Computed values

Crystal & Symmetry & Case & Method & Remark & Result \\
\hline
Ac3C4 & Cmmm, orthorhombic & - & r2SCAN & - & ω_max(Γ) without LO-TO splitting 1106 cm⁻¹; min. optical phonon freq. 79 cm⁻¹; r.m.s. frequency √⟨ω²⟩ of the vibrational modes 492 cm⁻¹ \\
Cs2UO2Cl4 & C2/m, monoclinic & - & r2SCAN+rVV10 & - & main component Vzz of the EFG tensor at Cs 4.13 ×10²¹ V/m²; asymmetry parameter of the electric field gradient at Cs 0.33; magnitude of e²qQ/h at the Cs site 0.342 MHz; highest pure quadrupole resonance frequency of cesium 0.072 MHz; main component Vzz of the EFG tensor at U 71.7 ×10²¹ V/m²; asymmetry parameter of the electric field gradient at U 0.11 \\
BaYZn2Ge2 & P63/mmc, hexagonal & - & SG4 & - & density of states N(E) averaged over approximately EF ± 0.4 eV 0.521 states/eV per atom \\
MgBi3 & Imm2, orthorhombic & - & r2SCAN+rVV10 & - & Bi 6s orbital occupancy per atom 1.9; normalized first moment of the occupied Bi 6s projected density of states about EF -10.86 eV; Bi 6p orbital occupancy per atom 3.4; normalized first moment of the occupied Bi 6p projected density of states about EF -2.61 eV \\
HgWO4 & I41/a, tetragonal & - & vdW-DF-cx & - & softest optical mode frequency at q = 0 (negative if unstable) 57.65 cm⁻¹ \\
CaO2 & I4/mmm & - & PBEsol & - & volume per atom 11.9 Å3/atom \\
Zr2GaN & R-3m, rhombohedral & - & HSE06 & - & volume per atom 15.9 Å3/atom \\
Rb4PbCu3F12 & Im-3m, cubic & - & r2SCAN+U & - & magnitude of the Cu spin magnetic moment with spin-orbit coupling 0.80 μB \\
Ba3Ta2S8 & P2/m & - & r2SCAN+SOC & The undoped crystal's own electrons and holes change the coefficient by 10 μV/K or more up to 10¹⁸ per cm³ at 900 K, and the second set's often at heavier doping and lower temperature too. Those values hang on the gap, and on giving electrons and holes the same relaxation time. r2SCAN usually makes a gap too narrow. HSE06 gives these bands a gap of 1.36 eV & carrier concentration n = p in the undoped material at 600 K 7.6e+15 cm^-3; carrier concentration n = p in the undoped material at 900 K 3.5e+17 cm^-3 \\
Rb2Ce2S5 & Cmce, orthorhombic & - & r2SCAN+rVV10 shifted to the HSE06 gap & - & computed energy difference ΔE (absorption onset minus band gap) 0.00 eV; direct optical absorption onset E_onset at 10 μm⁻¹ 1.63 eV; direct absorption coefficient at 589 nm 33 per μm; theoretical maximum power conversion efficiency of a 0.5 μm thick solar cell from direct absorption 32.4 % \\
ZnSn(SO4)2 & R-3, rhombohedral & - & r2SCAN & has imaginary modes & clamped-ion dielectric permittivity ε(∞) 3.50; refraction index 1.87; linear birefringence 0.070; sub-gap reflectivity R 0.092; optical polarizability 15.3 Å³ per formula unit; maximum polar LO phonon wavenumber 1185 cm⁻¹ \\
CrGe2 & P6222 & - & r2SCAN & - & softest optical mode frequency at q = 0 (negative if unstable) 118.8 cm⁻¹ \\
zircon-type ScVO4 & I41/amd & - & HSE06+BSE & - & binding energy of the first direct exciton 0.527 eV; n(589 nm) with excitonic effects 2.304 \\
BaO2 & Fm-3m, cubic & - & r2SCAN & doubtful: a missing or small moment may come from starting with too little spin, or none & density of states N(E) averaged over approximately EF ± 0.2 eV 3.035 states/eV per atom; average Fermi velocity 1.149 10⁵ m/s; ΔE relative to I4/mmm 1029 meV/atom \\
PbZrO3 & Imma, orthorhombic & holes & HSE06+SOC & - & 900 K Seebeck coefficient when doped to 1e+18 carriers per cubic centimeter 688 μV/K; 900 K Seebeck coefficient when doped to 1e+19 carriers per cubic centimeter 490 μV/K; 900 K Seebeck coefficient when doped to 1e+20 carriers per cubic centimeter 296 μV/K; 900 K Seebeck coefficient when doped to 1e+21 carriers per cubic centimeter 129 μV/K \\
Ag2RhF5 & Cmcm, orthorhombic & - & r2SCAN shifted to the HSE06 gap & - & RI (long-wavelength limit) 1.77; clamped-ion dielectric permittivity ε(∞) 3.13; refractive index at 589 nm 1.84; long-wavelength birefringence 0.042; birefringence at 589 nm 0.118; direct optical absorption onset E_onset at 1 μm⁻¹ 2.82 eV \\
RbAuI3 & C2/m, monoclinic & conduction electrons & r2SCAN+SOC & The undoped crystal's own electrons and holes change the coefficient by 10 μV/K or more up to 10¹⁸ per cm³ at 600 K and up to 10¹⁹ at 900 K, and the second set's often at heavier doping and lower temperature too. Those values hang on the gap, and on giving electrons and holes the same relaxation time. r2SCAN usually makes a gap too narrow. HSE06 gives these bands a gap of 0.79 eV & peak relaxation-time-normalized power factor at 300 K 10 ×10¹⁰ W/(m K² s); peak relaxation-time-normalized power factor at 600 K 18 ×10¹⁰ W/(m K² s); peak relaxation-time-normalized power factor at 900 K 25 ×10¹⁰ W/(m K² s) \\
LaYS2 & P4/mmm, tetragonal & - & HSE06 & - & computed band gap 0.00 eV \\
K2Dy(CO3)(PO4) & P21/m, monoclinic & - & r2SCAN & - & average electron effective mass 0.60 mₑ \\
PbInI2Cl & Cmcm, orthorhombic & - & r2SCAN shifted to the HSE06 gap+SOC & - & index of refraction for a-polarized light (589 nm) 3.20; refractive index nb at 589 nm 3.05; refractive index along the c axis at 589 nm 2.67 \\
Y2AgGe6 & Amm2, orthorhombic & - & PBEsol & - & heat of formation -0.40 eV/atom \\
KBaSiO3(OH) & P21, monoclinic & - & HSE06 & - & computed minimum direct band gap 5.69 eV; computed SOC-corrected band gap 5.69 eV \\
SrCa5Sb3At3 & Cm, monoclinic & at 6 GPa & PBEsol & doubtful & static dielectric constant 12.8 \\
K3Po2S & P-62m, hexagonal & - & r2SCAN+rVV10 & - & absorption cross section per unit volume of a small sphere in water from 400 to 700 nm 27 μm²/μm³; absorption cross section per unit volume of a small sphere in water from 700 to 1350 nm 0.86 μm²/μm³ \\
RbIn3Al4Se8 & P1, triclinic & - & r2SCAN+rVV10 & - & rigidity modulus 14 GPa; tensile modulus 35 GPa \\
LiTaIrAl & F-43m, cubic & - & MVS & - & average electron effective mass 0.38 mₑ \\
I-42m Cu2HgSiTe4(001) on I41/amd Mg2NF(001) & - & - & r2SCAN+rVV10 with HSE06 band edges & - & valence band step from Mg2NF to Cu2HgSiTe4 1.30 eV; conduction band step from Mg2NF to Cu2HgSiTe4 -1.68 eV \\
Ba2ZrSe4 & I4/mmm, tetragonal & - & r2SCAN+rVV10 & - & in-plane (ab) hole effective mass 1.4 mₑ; hole mass parallel to the c-axis 0.45 mₑ \\
AcAg2 & P6/mmm, hexagonal & - & r2SCAN & - & width of the hyperbolic region 0.00 eV; average interband dielectric loss factor ε″ over the 800–2500 nm band 39 \\
Cu2NiSn & P4/mmm & - & r2SCAN & - & magnitude of e²qQ/h at the Ni site 18.3 MHz; highest pure quadrupole resonance frequency of nickel 9.15 MHz; main component Vzz of the EFG tensor at Sn 4.32 ×10²¹ V/m²; asymmetry parameter of the electric field gradient at Sn 0.00 \\
Sc6CoPtCu4 & C2/m, monoclinic & - & SevenNet-l3i5 (machine-learned potential) & - & volume per atom 17.1 Å3/atom \\
KFe3(SeO4)2(OH)6 & R-3m, rhombohedral & - & r2SCAN+U shifted to the HSE06 gap & - & direct optical absorption onset E_onset at 1 μm⁻¹ 3.53 eV; computed energy difference ΔE (absorption onset minus band gap) 0.26 eV; direct optical absorption onset E_onset at 10 μm⁻¹ 4.34 eV; direct absorption coefficient at 589 nm 0.00 per μm; theoretical maximum power conversion efficiency of a 0.5 μm thick solar cell from direct absorption 1.0 % \\